{"formula": "La2MgIr2Al intermetallic", "sg": "Ibam", "xc": "r2SCAN", "hyperbolic spectral bandwidth Δ(ħω) [eV]": 0.00, "mean imaginary part of the interband dielectric function from 800 to 2500 nm": 39}
{"formula": "amorphous Hf64La25Zr11 oxynitride with 34% N", "xc": "r2SCAN", "remark": "a learned potential made the glass", "static dielectric constant": 23.782}